DFT results

r²SCAN with HSE06 band edges run on TaSmNaKO₅ in #129, Na antisite on the K site (Na_K) (remark: 4f levels left out) finished: (+/0) charge transition level above the VBM = 0.98 eV, (+/0) charge transition level below the CBM = 4.10 eV
r²SCAN+U run on MnBO₃ in #15 finished: K0 = 160 GPa
HSE06, corrected for spin-orbit coupling run on CaSnO3 in Pnma finished: calculated minimum vertical gap between the valence and conduction bands = 4.32 eV
HSE06 run on gold gallium germanide (Au₂GaGe₂) in #36, with the lattice vectors of Au₂GaSn₂ finished: calculated E_gap = 0.00 eV